{"compound": "Sr₃SiO", "space_group": "Pnma", "method": "r2SCAN+rVV10", "r2SCAN Boltzmann-transport lattice thermal conductivity κ_l along the best-conducting direction at room temperature [W m⁻¹ K⁻¹]": 2.87}
{"compound": "CaMg₂F₆", "space_group": "C2/m", "method": "Boltzmann equation in r2SCAN", "coherence fraction κ_C/(κ_P + κ_C) at room temperature from r2SCAN BTE calculations [%]": 11.00, "ratio of maximum to minimum directional lattice thermal conductivity at room temperature from the Boltzmann transport equation with the r2SCAN functional": 1.59, "minimum over directions of the lattice thermal conductivity κ_l at room temperature from r2SCAN Boltzmann transport [W m⁻¹ K⁻¹]": 4.12, "r2SCAN BTE mode-averaged phonon linewidth normalized by frequency at room temperature [%]": 3.59, "average κ_L (r2SCAN, 300 K) [W m⁻¹ K⁻¹]": 5.2}
{"compound": "thortveitite-type magnesium pyroarsenate", "system": "p-type carriers", "method": "HSE06+SOC", "maximum power factor per unit relaxation time (PF/τ) at room temperature [×10¹⁰ W/(m K² s)]": 13, "maximum power factor per unit relaxation time (PF/τ) at 600 K [×10¹⁰ W/(m K² s)]": 25, "maximum power factor per unit relaxation time (PF/τ) at 900 K [×10¹⁰ W/(m K² s)]": 29}
{"compound": "KLiWO4", "space_group": "Cc", "method": "HSE06", "calculated bandgap [eV]": 6.66}
{"compound": "Sr2LuWO6", "space_group": "C2/m", "method": "r2SCAN+U", "conduction-band density-of-states effective mass [m_0]": 2.2, "N_C (300 K) [cm^-3]": 8.2e+19, "separation between the lowest conduction band and the next one of the same spin [eV]": 0.11, "hole effective mass m_h* [m_0]": 5.2, "valence band DOS mass [m_0]": 7.5, "effective density of states in the valence band at room temperature [cm^-3]": 5.2e+20}
{"compound": "Pb₂IrBiO₆", "space_group": "R3̄", "method": "PBEsol", "Debye temperature Θ_D from the average sound velocity [K]": 277.3}
{"compound": "Zn₂SiO₄ (zinc silicate)", "space_group": "Imma", "method": "r2SCAN", "mass per unit volume [g/cc]": 4.41, "energy relative to competing phases [meV/atom]": 64, "E_coh per atom [eV atom⁻¹]": 4.91, "observed": "Zn2SiO4 (willemite, R-3): density = 4 g/cm³ (specific gravity of mineral)"}
{"compound": "RbTlSiSeS₂", "space_group": "C2/m", "method": "r2SCAN+rVV10", "mean atoms-in-molecules (AIM) charge on Rb [e]": 0.83, "mean atoms-in-molecules (AIM) charge on Tl [e]": 0.58, "mean atoms-in-molecules (AIM) charge on Si [e]": 2.57, "mean atoms-in-molecules (AIM) charge on Se [e]": -1.19, "mean atoms-in-molecules (AIM) charge on S [e]": -1.39}
{"compound": "Pd₄CuGa", "space_group": "Cmmm", "method": "r2SCAN", "stiffness coefficient c11 [GPa]": 249, "stiffness coefficient c12 [GPa]": 159, "stiffness coefficient c13 [GPa]": 113, "stiffness coefficient c22 [GPa]": 208, "stiffness coefficient c23 [GPa]": 162, "stiffness coefficient c33 [GPa]": 246}
{"compound": "K₃TaS₄", "space_group": "Pnma", "method": "r2SCAN+rVV10", "G-modulus [GPa]": 9.6, "Young's modulus [GPa]": 25.1, "negative ratio of transverse to axial strain": 0.31, "mass per unit volume [g/cc]": 3.09, "bulk modulus (K) [GPa]": 21.4, "universal elastic anisotropy index": 0.21}
{"compound": "Mg5In2Sn2", "space_group": "C2/m", "method": "SOGGA", "calculated bandgap [eV]": 0.00}
{"compound": "TcRh₆Sn", "space_group": "P4/mmm", "method": "r2SCAN", "bare conduction-electron plasma energy E_p [eV]": 4.83, "lowest of the three principal unscreened plasma energies [eV]": 3.55, "plasmonic figure of merit −ε′/ε″ at 633 nm": 0.49, "fraction of incident sunlight absorbed by an opaque specimen [%]": 27, "luminous transmittance T_lum for a 10 nm thin film [%]": 9, "hyperbolic window width [eV]": 0.00}
{"compound": "Sr₅CaTe₆", "space_group": "C2/m", "method": "r2SCAN+rVV10", "Te a-axis RMS displacement at 298 K [Å]": 0.105, "rms displacement of Te along the b axis at 298 K [Å]": 0.105, "rms displacement of Te along c at 298 K [Å]": 0.105}
{"compound": "ordered Hf₀.₅Zr₀.₅Au₂", "space_group": "P4/mmm", "system": "(001) slab, terminated by Au over Hf", "method": "r2SCAN", "vacuum work function [eV]": 5.20}
{"compound": "ZnH₂CdO₂Cl₂", "space_group": "P3m1", "method": "r2SCAN+D4", "lowest optical-branch frequency at the BZ center (negative for an imaginary mode) [cm^-1]": 35.23, "average electronic part of the relative permittivity": 3.391, "mean long-wavelength refractive index": 1.842, "optical anisotropy Δn (n_e − n_o)": -0.077}
{"compound": "TaV₃C", "space_group": "Pnma", "method": "r2SCAN", "volume-specific absorption cross-section σ_abs/V of a small sphere in H₂O (400–700 nm) [μm²/μm³]": 11, "volume-specific absorption cross-section σ_abs/V of a small sphere in H₂O (700–1350 nm) [μm²/μm³]": 4.0}
{"compound": "SrCa₁₂Ag₆", "space_group": "Im3̄", "method": "r2SCAN", "G-modulus [GPa]": 7.7, "Young's modulus [GPa]": 20.7, "negative ratio of transverse to axial strain": 0.35, "mass per unit volume [g/cc]": 3.12, "bulk modulus (K) [GPa]": 22.8, "universal elastic anisotropy index": 0.43}
{"compound": "Ca₄RhAu", "space_group": "C2/c", "method": "r2SCAN", "DOS at E_F [per eV per atom]": 0.52}
{"compound": "Sc₆Pd₅Ge", "space_group": "P2/m", "method": "r2SCAN", "zz component of the Ge electric-field-gradient tensor in its principal axis system [×10²¹ V/m²]": 0.68, "electric field gradient asymmetry η at the germanium nucleus": 0.41, "Ge quadrupolar coupling constant C_Q (absolute value) [MHz]": 3.20, "highest zero-field quadrupole resonance frequency of the Ge nuclei [MHz]": 0.527}
{"compound": "La₃FeInS₇", "space_group": "P6₃", "method": "r2SCAN", "stiffness coefficient c11 [GPa]": 93.4, "stiffness coefficient c12 [GPa]": 38.5, "stiffness coefficient c13 [GPa]": 41.7, "stiffness coefficient c33 [GPa]": 70.9, "stiffness coefficient c44 [GPa]": 27.4}
{"compound": "La₂Cu₄InSn₃", "space_group": "P4̄m2", "method": "r2SCAN", "absorptive part ε_2 of the interband dielectric function averaged from 800 to 2500 nm": 24}
{"compound": "HfTe₃(001) grown on SnO₂(100)", "method": "r2SCAN+rVV10", "shortest interatomic distance across the interface [Å]": 3.08, "interface dipole Δ [eV]": -1.36}
{"compound": "TiGeO4", "space_group": "Cmmm", "system": "temperature: 300", "method": "PBEsol", "maximum directional κ_lat at room temperature from the phonon BTE with PBEsol force constants [W m⁻¹ K⁻¹]": 24.32, "average lattice thermal conductivity of the isotopically pure crystal at room temperature (BTE, PBEsol) [W m⁻¹ K⁻¹]": 16.72, "four-phonon scattering fraction for heat-carrying phonons at room temperature (BTE, PBEsol) [%]": 8.0, "mean free path at which the normalised cumulative κ_ph reaches 0.5 at room temperature in PBEsol BTE calculations [nm]": 21.0, "a-axis lattice thermal conductivity at room temperature (BTE, PBEsol) [W m⁻¹ K⁻¹]": 10.65, "κ_ph,b (300 K, PBEsol BTE) [W m⁻¹ K⁻¹]": 14.46}
{"compound": "P-3m1 HfSe2(0001) on Pbca ZnSb(001)", "method": "r2SCAN+rVV10 with HSE06 band edges", "VBM of HfSe₂ relative to ZnSb [eV]": -0.620}
{"compound": "Ni₃Sn₇", "space_group": "Im3̄m", "system": "(321) slab, no spin", "method": "r2SCAN", "γ_surf [J m⁻²]": 0.38}
{"compound": "ordered Hf₂Ge₀.₅Si₀.₅", "space_group": "P4/mcc", "method": "r2SCAN", "closest Ge–Ge contact distance [Å]": 2.61, "closest Si–Si contact distance [Å]": 2.61, "minimum hafnium–silicon bond distance d_min [Å]": 2.79}
{"compound": "CaS2", "space_group": "Pna21", "method": "r2SCAN", "remark": "doubtful", "directionally averaged hole effective mass (harmonic mean) [m_0]": 0.733}
{"compound": "WC-type ZrSe", "method": "r2SCAN", "atomic volume [Å^3/atom]": 20.1}
{"compound": "La₆MgZn₅", "space_group": "Immm", "method": "r2SCAN", "reflectance at a wavelength of 450 nm [%]": 62, "reflectance at a wavelength of 550 nm [%]": 63, "reflectance at a wavelength of 633 nm [%]": 59, "reflectance at a wavelength of 650 nm [%]": 58}
{"compound": "TmAcWO₆", "space_group": "P312", "system": "Mg_Ac", "method": "r2SCAN with HSE06 band edges", "remark": "4f levels left out", "ε(0/1-) − E_v [eV]": 1.12, "E_c − ε(0/1-) [eV]": 3.55}
{"compound": "Cd₃Nb₂O₈", "space_group": "Cmce", "method": "HSE06", "E_f [eV atom⁻¹]": -1.99}
{"compound": "TaTeO₅", "space_group": "P1", "method": "r2SCAN", "remark": "signs depend on the cell's orientation", "e11 [C m⁻²]": -0.62, "e12 [C m⁻²]": -0.91, "e13 [C m⁻²]": -0.83, "e14 [C m⁻²]": 0.54, "e15 [C m⁻²]": 0.50, "e16 [C m⁻²]": -0.74}